Calculations on BaCa2Ga2Al3 (space group P6_3/mmc) with r2SCAN+rVV10 yield a magnetic moment per atom of 0.00 Bohr magnetons per atom.
Calculations on C15 HfW2 (space group Fd-3m) with DFT-r2SCAN yield an electron–phonon mass-enhancement parameter λ of 0.20, a percentage of the electron-phonon coupling constant λ from the three lowest branches of 17 %, a Tc of 0.00 K, a Tc (anisotropic) of 0.00 K, a γ (with electron-phonon mass enhancement) of 3.1 mJ/(K² mol of formula units) and a spin-summed density of states at the Fermi energy of 0.36 per eV per atom.